Calculated properties

Formula	Symmetry	Theory	Remark	Elastic stiffness coefficient c11 [GPa]	Elastic stiffness coefficient c12 [GPa]	Elastic stiffness coefficient c13 [GPa]	Elastic stiffness coefficient c33 [GPa]	Elastic stiffness coefficient c44 [GPa]
CuLa2Ba	R-3m	PET-OMat-S (machine-learned potential)	doubtful: it relaxed to a cell whose proportions differ from the given one's by over 8%	21.89	15.00	14.40	30.74	5.76
Co4NbGe5	P4/mmm	PET-OMat-S (machine-learned potential)	-	160.3	154.5	125.7	170.1	18.07